r2SCAN run on Y2Pd3AuSn4 [P-4m2] finished: Poisson ratio = 0.41, density = 8.85 g/cm³, hydrostatic bulk modulus = 98.5 GPa
r2SCAN+U run on KFeBP2O8(OH) [P2_1/c, #14] finished: energy above hull = 0.0 meV/atom, density = 2.86 g/cm³; vs experimental value: KFeBP2O8(OH) (triclinic, P-1): density = 3.031 g/cm³ (single crystal, calculated from X-ray cell)
PET-MAD-S 1.6 (machine-learned potential) run on TaSiP [P4/nmm, #129] finished: volume = 15 Å³ per atom
r2SCAN run on ScNi4P2 [P42/mnm] finished: volume = 12 Å³ per atom
r2SCAN+rVV10 run on Ba8PtN2 [C2/m, #12] finished: nearest neighbours (Ba–N) = 2.44 Å, nearest neighbours (Ba–Pt) = 3.08 Å
r2SCAN run on RbH3P2O6 [P-1] finished: energy above hull = 42 meV/atom, cohesive energy = 4.43 eV/atom, density = 2.57 g/cm³
r2SCAN run on Ca3Cu8Zn [R3m, #160] finished: electrons per atom (filled shells, Cu 3d) = 9.8, band centre from the Fermi level (filled shells, Cu 3d) = -3.18 eV, electrons per atom (filled shells, Zn 3d) = 10, band centre from the Fermi level (filled shells, Zn 3d) = -7.33 eV
r2SCAN+U+rVV10 run on Ni(UO2)2(PO4)2·12H2O [P-1] finished: formation energy = -1.6 eV per atom
r2SCAN+rVV10 run on In2Sn5Bi2 [C2/m, #12] finished: volume = 28 Å³ per atom
r2SCAN+rVV10 run on KSbCl6 [C2/c, #15] finished: energy above hull = 0.0 meV/atom, cohesive energy = 2.78 eV/atom, density = 2.71 g/cm³, formation energy with spin-orbit coupling = -1.330 eV/atom
r2SCAN+U+rVV10 shifted to the HSE06 gap run on RbAg2CrCl8 [P-1, #2] finished: refractive index at long wavelengths = 2.20, electronic permittivity = 4.82, refractive index at 589 nm = 1.81, birefringence at long wavelengths = 0.751, birefringence at 589 nm = 1.186, onset of direct absorption at 1 per μm = 1.42 eV
r2SCAN run on Sr3PtAg [Cmmm, #65] finished: states at the Fermi level = 0.28 per eV per atom
r2SCAN+rVV10 with HSE06 band edges run on Mg3Te2Se [Cc, #9], Mg-site Mn, on the 4a site, fractional coordinates 0.03, 0.42, 0.02 (remark: further charges may be stable) finished: transition level above valence band (+1/0) = 0.24 eV, transition level below conduction band (+1/0) = 2.96 eV
PBEsol+DMFT at 600 K with a fixed double counting run on FeNi5P [P4/mmm] finished: magnetic ions' share of the states at the poorer edge of the gap by DMFT, taken as 0 if there is no gap or a wide band sets it = 0.00 %
r2SCAN run on Er4NiGa12 [Im-3m] finished: interband ε2 (3 eV) = 19, interband ε2 (5 eV) = 7.3
LDA run on Ca4Mn3Zn [Pmm2, #25] finished: magnetic moment = 1.4 μB per atom
r2SCAN run on ScZrTaO6 [P4_2nm, #102], biaxial ε∥ = -1.2%, (001) plane (remark: without LO-TO splitting) finished: highest zone-center phonon = 849 cm⁻¹
PET-OMat-S (machine-learned potential) run on Ta5NbN10 [Amm2, #38] finished: formation energy = -1.1 eV per atom
r2SCAN run on Sc4Se3S [Cmmm], (201) surface, ending in Sc over Sc2Se3S finished: work function = 2.9 eV
r2SCAN run on HfZr2C2 [C2/m] finished: magnetic moment = 0.0 μB per atom
r2SCAN run on YAuSb [P6_3/mmc, #194] finished: permittivity at 633 nm (ε1) = 8.8, permittivity at 633 nm (ε2) = 22
TM run on YFePdSi2 [I-4m2] finished: density of states within about 0.2 eV of the Fermi level = 0.486 states/eV per atom
PBEsol run on monoclinic indium vanadate [C2/m, #12] finished: formation energy = -2.1 eV per atom
HSE06+SOC run on InAsSe [Pnma, #62] finished: undoped conductivity over relaxation time (600 K) = 6e-05 ×10¹⁸ per Ω m s, undoped conductivity over relaxation time (900 K) = 0.0058 ×10¹⁸ per Ω m s